Compound; Space group; Functional; Result
Chevrel phase Mo6CaS8; -; PBEsol; volume of the conventional unit cell (hexagonal axes, Z = 3) 801.6 Å³
FeGa8Si7O28; P1; PBE0; "volume of the conventional unit cell 492.8 Å³; number of atoms in the cell 44"
Hf3TiC2N2; No. 25; BEEF-vdW; "volume of the conventional unit cell 93.38 Å³; number of formula units Z 1; volume per atom 11.67 Å³"
TaWSi4; No. 65; MACE-MPA-0 (machine-learned potential); volume of the conventional unit cell (12 atoms) 166.3 Å³